Simulation summary

DFT (r2SCAN) gives TlZnF3 (thallium zinc fluoride) (Pm-3m, No. 221) a harmonic mean of the directional hole effective masses of 1.715 m_e.
r2SCAN+U predicts that Ca2AlWO6 (calcium aluminum tungsten oxide) (P21/c, No. 14) has a r.m.s. amplitude of vibration of calcium parallel to the a axis at 298 K of 0.078 Å, an rms vibrational amplitude of Ca in the b direction at 298 K of 0.084 Å, a root mean square atomic displacement (Ca, ∥ c, 298 K) of 0.078 Å, a r.m.s. amplitude of vibration of aluminum parallel to the a axis at 298 K of 0.059 Å, an rms vibrational amplitude of Al in the b direction at 298 K of 0.062 Å and a root mean square atomic displacement (Al, ∥ c, 298 K) of 0.058 Å.